Calculated properties

compound, space group, theory, result
In6PAs5, C222, DFT-PBEsol, unit cell volume 662.0 Å³; number of atoms in the cell 24
Mo4V2TiZrN8, C2/m, PET-OMat-S (machine-learned potential), unit cell volume 319.9 Å³; number of formula units Z 2
montroydite (mercury monoxide), -, HSE06+D3, unit cell volume (Z = 4) 137.8 Å³
Ti3Fe2Cu, P4/mmm, PET-OMat-S (machine-learned potential), unit cell volume (6 atoms) 80.60 Å³; volume per atom 13.43 Å³